Calculated properties

Q: What does r²SCAN give for a randomly mixed alloy of Mn$_{0.25}$Zn$_{0.75}$S (No. 216)?
A: The mean nearest neighbour distances (Zn–S) is 2.34 Å and the mean nearest neighbour distances (Mn–S) is 2.40 Å.

Q: What does r2SCAN+U give for triclinic CuCo$_2$(AsO$_4$)$_2$ (No. 2) (T = 300 K)?
A: The lattice thermal conductivity is 7.4 W/(m K), the isotopically pure lattice thermal conductivity is 7.4 W/(m K), the lattice thermal conductivity in 100 nm grains is 4.9 W/(m K), the lattice thermal diffusivity is 2.9 mm²/s, the isochoric heat capacity is 2.54 MJ/(m³ K) and the heat capacity weighted anharmonic linewidth percent of frequency is 1.7.

Q: What does r2SCAN+U give for RbWO(P2O7) (P21/c)?
A: The vibrational free energy (50 K) is 87 meV/atom, the vibrational free energy (100 K) is 85 meV/atom, the vibrational free energy (200 K) is 74 meV/atom, the vibrational free energy (298 K) is 57 meV/atom, the vibrational free energy (600 K) is -28 meV/atom and the vibrational free energy (1000 K) is -192 meV/atom.

Q: What does r2SCAN+U+rVV10 give for monoclinic AgCu$_2$PdCl$_8$ (No. 10)?
A: The mean Bader basin volume (Ag) is 17.2 Å³, the mean Bader basin volume (Cu) is 11.4 Å³, the mean Bader basin volume (Pd) is 16.7 Å³ and the mean Bader basin volume (Cl) is 26.9 Å³.

Q: What does HSE give for monoclinic Li$_7$Ba$_6$Cu$_3$MgGe$_4$Si$_2$S$_{24}$ (No. 3)?
A: The calculated least direct gap is 2.51 eV.

Q: What does r²SCAN give for tetragonal BaNb$_4$O$_5$F (No. 123)?
A: The daylight through a 10 nm film is 43 %, the width of hyperbolic range is 0.34 eV and the mean interband ε2 from 800 to 2500 nm is 12.

Q: What does r²SCAN give for orthorhombic MgY$_2$O$_4$ (No. 63)?
A: The density is 4.790 g/cm³, the mean distance to the nearest neighbour is 2.197 Å, the lattice constant a is 3.207 Å, the lattice constant b is 10.73 Å, the lattice constant c is 10.73 Å and the mean distance from Mg to its 2 nearest neighbours is 2.072 Å.

Task: estimate the HSE06+SOC result for electron transport in orthorhombic Sr(OH)$_2$ (strontium hydroxide) (No. 62).
Answer: highest power factor over relaxation time (300 K) 2.8 ×10¹⁰ W/(m K² s), highest power factor over relaxation time (600 K) 7.9 ×10¹⁰ W/(m K² s) and highest power factor over relaxation time (900 K) 14 ×10¹⁰ W/(m K² s)

Task: estimate the r²SCAN result for monoclinic Au$_2$SbSe (No. 8).
Answer: colour CIELAB (L*) 72, colour CIELAB (a*) -1, colour CIELAB (b*) -2 and colour CIELAB (C*) 2

Q: What does GGA-PBEsol give for orthorhombic Pb$_2$SrS$_3$ (No. 71)?
A: The lowest optical phonon at the zone centre (negative if imaginary) is 49.07 cm⁻¹, the mean electronic relative permittivity is 10.60 and the long-wavelength refractive index (mean over directions) is 3.255.

Q: What does rev-vdW-DF2 give for V2SSe3 (Pmn21) (on the lattice of Sn2SSe3)?
A: The magnetic moment is 0.37 μB/atom.

Task: estimate the r²SCAN result for tetragonal CsBC$_4$N$_4$ (No. 88).
Answer: distance to the next valence band 0.00 eV

Task: estimate the r²SCAN result for Co diffusing interstitially in tetragonal HfSiO$_4$ (hafnium silicate) (No. 141) (zircon-type, q=0, unpaired electrons: 1).
Answer: migration barrier (along [0 0 1]) 0.53 eV and upper bound on the migration barrier (in all three dimensions) 2.18 eV

Q: What does r²SCAN give for cubic RuSeS (No. 198)?
A: The strongest Raman line is 336 cm-1, the strongest Raman line percent of area is 57, the strongest Raman line efficiency is 12000 ×10⁻⁹ per cm per sr, the total Raman efficiency is 21000 ×10⁻⁹ per cm per sr and the mean electronic permittivity is 15.48.

Q: What does r2SCAN, quasi-harmonic to first order give for monoclinic LaTaO$_4$ (lanthanum tantalate) (No. 13)?
A: The thermal expansion along c at 300 K by r2SCAN is 5.6 10⁻⁶/K.
Experiment gives LaTaO4 (layered perovskite) a linear thermal expansion coefficient of 5.33 10⁻⁶/K (dilatometry).

Task: estimate the HSE result for the (001) face of orthorhombic Sc$_3$GeTe$_2$ (No. 70) (thickness t = 6.0 Å).
Answer: calculated band gap 0.00 eV

Task: estimate the PBEsol+DMFT result for trigonal CoCu$_4$In$_3$ (No. 156).
Answer: largest lasting moment of a d shell in the paramagnet 1.748 μB and largest instantaneous moment of a d shell 1.907 μB

Q: What does HSE give for LiGeSbTe3 (P21/m)?
A: The calculated least direct gap is 0.99 eV, the calculated band gap with spin-orbit coupling is 0.60 eV, the density is 5.83 g/cm³ and the energy above competing phases is 38 meV/atom.

Task: estimate the r2SCAN+U result for rhombohedral MgNiO$_3$ (No. 148).
Answer: bulk over shear modulus 1.83, longitudinal sound speed 8.30 km/s, transverse sound speed 4.67 km/s, mean sound speed 5.20 km/s, Debye temperature 736 K and minimum lattice thermal conductivity 2.2 W/(m K)

Task: estimate the WC result for the (110) face of tetragonal Sr$_4$Mg$_5$La (No. 123) (thickness t = 11.5 Å).
Answer: work function 1.59 eV

Task: estimate the r²SCAN result for BiPtSe (P213).
Answer: plasma energy 3.4 eV, root mean square Fermi speed 0.46 ×10⁶ m/s, states of both spins at Fermi level 0.48 per eV per atom, electron phonon coupling lambda 0.47, transport electron phonon coupling 0.47 and phonon energy below which half of the transport coupling lies 12 meV

Task: estimate the r2SCAN+rVV10 and r2SCAN result for Al2SbAs (I-42d).
Answer: hole Frohlich coupling 0.207, hole polaron binding 9.4 meV and mean longitudinal polar phonon 45 meV

Q: What does HSE give for rhombohedral MgCdSeS (No. 160)?
A: The electronic permittivity is 4.78, the refractive index is 2.19, the birefringence is 0.024, the reflectance below the gap is 0.139 and the electronic polarisability is 13.5 Å³ per formula unit.

Task: estimate the r²SCAN result for tetragonal Pd$_5$AuSb (No. 123).
Answer: states at the Fermi level per eV per atom of its element (Pd 4d) 0.33, states at the Fermi level per eV per atom of its element (Au 5d) 0.25, states at the Fermi level per eV per atom of its element (Sb 5s) 0.087 and states at the Fermi level per eV per atom of its element (Sb 5p) 0.48

Task: estimate the r2SCAN+rVV10 result for the (10$\bar{1}$0) face of hexagonal Sc$_2$SbTe (No. 194) (outermost layer Te (out of Sc$_2$Te), subsurface 2 Sc (out of Sc$_2$Te) and 2 Sb).
Answer: surface energy 0.88 J/m2

Task: estimate the r2SCAN+rVV10 result for orthorhombic Ba$_2$YScS$_5$ (No. 36) (T = 300 K).
Answer: median speed (heat carriers along the worst direction) 1.8 km/s and median lifetime (heat carriers along the worst direction) 15 ps

Task: estimate the r²SCAN result for Bi2Se3 (R-3m) (at 2 GPa).
Answer: lattice constant a 4.098 Å, lattice constant c 27.46 Å, density 8.170 g/cm³ and mean distance to the nearest neighbour 2.886 Å
In experiments on Bi2Se3 (tetradymite, R-3m) at ambient pressure, a = 4.14, c = 28.7 Å (298 K) and the density is 7.51 g/cm³.

Q: What does HSE06+SOC give for free holes in monoclinic silver orthovanadate?
A: The Seebeck coefficient at 300 K (doping 1e+18 per cm³) is 604 μV/K, the Seebeck coefficient at 300 K (doping 1e+19 per cm³) is 407 μV/K, the Seebeck coefficient at 300 K (doping 1e+20 per cm³) is 218 μV/K and the Seebeck coefficient at 300 K (doping 1e+21 per cm³) is 76 μV/K.

Q: What does r²SCAN give for triclinic YAc$_8$Sc$_7$O$_{24}$ (No. 2)?
A: The volume is 14.2 Å³/atom.

Task: estimate the r²SCAN result for tetragonal IrPtZn$_5$ (No. 123).
Answer: plasma frequency 6.81 eV, rms Fermi velocity 9.86 ×10⁵ m/s, resistivity times mean free path 10.8 ×10⁻¹⁶ Ω m², lowest plasma frequency 5.90 eV, highest plasma frequency 7.22 eV and resistivity times mean free path along best axis 9.48 ×10⁻¹⁶ Ω m²

Task: estimate the r²SCAN result for YMn3AlGe (P-6m2).
Answer: magnetic moment 0.00 μB/atom

Task: estimate the r2SCAN+rVV10 result for orthorhombic Sc$_3$SbTe$_2$ (No. 71).
Answer: magnetic moment 0.00 μB/atom